Calculated properties

Cs2Na2P2Se6 (#12)
functional: r2SCAN+rVV10
m_h* along b: 0.62 m_e
m_h* (∥ a): 0.99 m_e
effective mass of holes along c*: 17 m_e

Cmcm ZrGe2(010) on Fm-3m Ar(100)
functional: r2SCAN+rVV10
shortest nearest-neighbour distance across the interface: 3.16 Å

dehydroxylated pyrophyllite (Al2Si4O11), native Al interstitial, at the allowed chemical potentials that minimize its formation energy
functional: r2SCAN+rVV10 with HSE06 band edges
E_form at the VBM (q = +3): -2.39 eV
E_form at the VBM (q = +2): -0.80 eV
E_form at the VBM (q = +1): 1.13 eV
E_form at the VBM (q = 0): 6.12 eV
E_form at the VBM (q = -1): 11.52 eV

Na3Tl3CaBr8 (#166)
functional: r2SCAN+rVV10
electron effective mass m*: 0.57 m_e

NaAg2ZnBr6 (#15)
functional: HSE06
theoretical bandgap: 0.14 eV

CeTh5S6 (#12)
functional: r²SCAN
formation energy from the elements: -2.09 eV/atom

BaBiO2(NO3) (#8)
functional: r²SCAN
avg. Bader vol. (Ba): 24.5 Å3
avg. Bader vol. (Bi): 24.0 Å3
avg. Bader vol. (N): 5.9 Å3
avg. Bader vol. (O): 15.5 Å3

CaRhAuGa2 (#129)
functional: r²SCAN
n(Ga 4p) per atom summed over filled states: 2.3
centroid of the occupied Ga 4p PDOS (E_F = 0): -3.14 eV

BaVO3 (P1), neutral Ba vacancy, site 1a at 0.33 0.33 0.79, Ba-rich
functional: r2SCAN+U
total magnetic moment change ΔM: 0.0 μB

Ba2SrTeO6 (#12)
functional: Meep, on r2SCAN with the gap of HSE06
wire grid polarizer contrast ratio at 193 nm: 5.2 dB
TM transmittance of the wire-grid polarizer at 193 nm: 70 %

Ba(NO3)Cl (#62)
functional: HSE06
theoretical direct band gap: 4.90 eV
theoretical band gap with SOC: 4.89 eV

CaIr2Al3 (#63)
functional: r²SCAN
incompressibility: 108 GPa

Ba3Sc2NpO9 (P-3m1)
functional: r2SCAN shifted to the HSE06 gap
energy at which direct absorption first reaches 1 per micrometre: 3.99 eV
theoretical onset–gap separation (E_onset − E_gap): 0.36 eV
energy at which direct absorption first reaches 10 per micrometre: 4.42 eV
optical absorption coefficient for vertical transitions at a wavelength of 589 nm: 0.00 per μm
ideal PCE at 0.5 μm absorber thickness (direct transitions only): 0.0 %

Y6Co2Ga (Immm)
functional: r²SCAN
stiffness matrix element C44: 32.7 GPa
stiffness matrix element C55: 30.7 GPa
stiffness matrix element C66: 28.4 GPa

Ca2Co3Zn (#166)
functional: PBEsol
lowest optical-branch frequency at the BZ center (negative for an imaginary mode): 108.6 cm^-1

Pm-3m TaIr3(110) on a P63/mmc BN(0001) substrate
functional: r2SCAN+rVV10
remark: this method failed a lab check: work of separation
interface separation energy: 0.818 J m⁻²